r2SCAN gives Ti5Co in Cmcm a perceptual lightness L* of 79, an a* value of 2, a color parameter b* of 0.00 and a C* (CIELAB color) of 2.
r2SCAN predicts that the Pt-Au-Zn compound Pt2AuZn8 in Immm, orthorhombic has an ε″ (interband, 3 eV) of 11 and an ε″ (interband, 5 eV) of 5.2.